{"compound": "RhPt5", "space_group": "C2/m, monoclinic", "method": "r2SCAN meta-GGA", "sizes of spin moments (with spin-orbit coupling, Rh) [μB]": 0.82, "sizes of spin moments (with spin-orbit coupling, Pt) [μB]": 0.27, "net spin moment (with spin-orbit coupling) [μB per formula unit]": 2.12}
{"compound": "Cs2MoI2Cl4", "space_group": "I4/mmm, tetragonal", "method": "r²SCAN+U+rVV10", "sizes of spin moments (with spin-orbit coupling, Mo) [μB]": 1.44}
{"compound": "Rb2NaNpO4", "space_group": "P2/m", "method": "r2SCAN meta-GGA", "sizes of spin moments (with spin-orbit coupling, Np) [μB]": 1.62, "net spin moment (with spin-orbit coupling) [μB per formula unit]": 1.90}
{"compound": "LiBa4Np3O12", "space_group": "Im-3m, cubic", "method": "r2SCAN meta-GGA", "sizes of spin moments (with spin-orbit coupling, Np) [μB]": 1.60}
{"compound": "PdNpCl6", "space_group": "C2/m, monoclinic", "method": "r²SCAN+rVV10", "sizes of spin moments (with spin-orbit coupling, Np) [μB]": 2.68}
{"compound": "VFe2Pt9", "space_group": "P4/mmm", "method": "r2SCAN meta-GGA", "sizes of spin moments (with spin-orbit coupling, V) [μB]": 1.45, "sizes of spin moments (with spin-orbit coupling, Fe) [μB]": 3.60}
{"compound": "IrV2S4", "space_group": "C2/m, monoclinic", "method": "r2SCAN meta-GGA", "sizes of spin moments (with spin-orbit coupling, V) [μB]": 1.73}
{"compound": "NaAg2ICl8", "space_group": "P2/m, monoclinic", "method": "r²SCAN+rVV10", "sizes of spin moments (with spin-orbit coupling, Ag) [μB]": 0.36}
{"compound": "MnPd6Sb2", "space_group": "C2/m, monoclinic", "method": "r2SCAN meta-GGA", "sizes of spin moments (with spin-orbit coupling, Mn) [μB]": 4.16}
{"compound": "Ba2NpMoO6", "space_group": "I4/m, tetragonal", "method": "r²SCAN+U", "sizes of spin moments (with spin-orbit coupling, Np) [μB]": 1.73, "sizes of spin moments (with spin-orbit coupling, Mo) [μB]": 1.65}
{"compound": "NiRuIr2", "space_group": "Pmmm, orthorhombic", "method": "r2SCAN meta-GGA", "sizes of spin moments (with spin-orbit coupling, Ni) [μB]": 0.00}
{"compound": "Rb2MnU2S6", "space_group": "C2/m, monoclinic", "method": "r²SCAN+rVV10", "sizes of spin moments (with spin-orbit coupling, Mn) [μB]": 4.39, "sizes of spin moments (with spin-orbit coupling, U) [μB]": 1.81, "net spin moment (with spin-orbit coupling) [μB per formula unit]": 8.76}
{"compound": "Ca2NiTeO6", "space_group": "P2_1/c, monoclinic", "method": "r²SCAN+U", "sizes of spin moments (with spin-orbit coupling, Ni) [μB]": 1.71}
{"compound": "La6Ga2Bi", "space_group": "Immm, orthorhombic", "method": "r2SCAN meta-GGA", "sizes of spin moments (with spin-orbit coupling, La) [μB]": 0.21, "net spin moment (with spin-orbit coupling) [μB per formula unit]": 3.00}
{"compound": "Sr3BiMnO6", "space_group": "P2_1/c, monoclinic", "method": "r²SCAN+U", "sizes of spin moments (with spin-orbit coupling, Mn) [μB]": 3.13}
{"compound": "KLi2NpBr6", "space_group": "R3, rhombohedral", "method": "r²SCAN+U", "sizes of spin moments (with spin-orbit coupling, Np) [μB]": 3.66, "net spin moment (with spin-orbit coupling) [μB per formula unit]": 3.88}
{"compound": "Ba2NpHfO6", "space_group": "C2/m, monoclinic", "method": "r2SCAN meta-GGA", "sizes of spin moments (with spin-orbit coupling, Np) [μB]": 2.45}
{"compound": "Rb2AcPuO6", "space_group": "Fm-3m", "method": "r2SCAN meta-GGA", "sizes of spin moments (with spin-orbit coupling, Pu) [μB]": 1.10}
{"compound": "Rb2USi3O9", "space_group": "P6_3/m, hexagonal", "method": "r²SCAN+U", "sizes of spin moments (with spin-orbit coupling, U) [μB]": 1.60}
{"compound": "EuPb3", "space_group": "Pm-3m, cubic", "method": "r2SCAN meta-GGA", "sizes of spin moments (with spin-orbit coupling, Eu) [μB]": 6.86}
{"compound": "BiMnIn2Se6", "space_group": "C2/c, monoclinic", "method": "r²SCAN+rVV10", "sizes of spin moments (with spin-orbit coupling, Mn) [μB]": 3.92, "net spin moment (with spin-orbit coupling) [μB per formula unit]": 4.00}
{"compound": "TaFe3B2", "space_group": "P6/mmm, hexagonal", "method": "r2SCAN meta-GGA", "sizes of spin moments (with spin-orbit coupling, Fe) [μB]": 1.84}
{"compound": "LiYb2OsO6", "space_group": "P2_1/c, monoclinic", "method": "r2SCAN meta-GGA", "sizes of spin moments (with spin-orbit coupling, Yb) [μB]": 0.74, "sizes of spin moments (with spin-orbit coupling, Os) [μB]": 1.14}
{"compound": "RbNpV2O8", "space_group": "C2/m, monoclinic", "method": "r2SCAN meta-GGA", "sizes of spin moments (with spin-orbit coupling, Np) [μB]": 1.64, "net spin moment (with spin-orbit coupling) [μB per formula unit]": 1.88}